First-principles data

Compound  Space group  Method  Resistivity ρ at 300 K [micro-ohm cm]
MgSc3Ir2  P4/mmm, no. 123  r2SCAN meta-GGA  16.7
Ir2PdZn4  I4/mmm  DFT (PBEsol)  7.2